Calculated properties

- monoclinic Re3W2O2N8H5 (Cm, No. 8): r2SCAN+rVV10 E-modulus 152 GPa
- amorphous C42N28Si25H5 at 2.903 g/cm³: r2SCAN+rVV10 (remark: a learned potential made the glass) E-modulus 291.571 GPa, average number of nearest neighbors per atom 3.407, average bond length 1.654 Å, formation energy per atom -0.213 eV per atom, pressure P 4.342 GPa